Computed values

Formula & Symmetry & Theory & Thermal-conductivity-weighted median phonon mean free path at 300 K from r2SCAN BTE calculations [nm] & τ_4ph⁻¹/τ_tot⁻¹ for heat-carrying modes (r2SCAN-BTE, T = 300 K) [%] \\
\hline
GeSi7O16 & P3_121 & r2SCAN meta-GGA & 27.5 & 32.0 \\